DFT results

| Compound | Symmetry | Theory | Remark | Maximum zone-center phonon frequency (no LO-TO splitting) [cm^-1] |
|---|---|---|---|---|
| TaO2 | I41/a | r2SCAN meta-GGA | without LO-TO splitting | 790 |
| ZnGaAsS | R3m | r2SCAN meta-GGA | without LO-TO splitting | 308 |
| Ba3Ca3As4P2 | P-62m | r2SCAN+rVV10 | without LO-TO splitting | 301 |
| YRu2Ge2 | I4/mmm | DFT (PBEsol) | without LO-TO splitting | 296 |